When CaAlSi [#187] is calculated with r²SCAN, the magnetic moment per formula unit is 0.00 μB.